DFT results

r2SCAN with HSE06's opening predicts that a-SiO2/largely crystalline HfO2 with a layer of (Ge,Sr)Ox, Ge:Sr = 50:50, at 3.6×10¹⁴ cations/cm² (remark: a learned potential made the glass; this method failed its lab check) has a calculated VBM-to-CBM gap of the slab of 4.928 eV.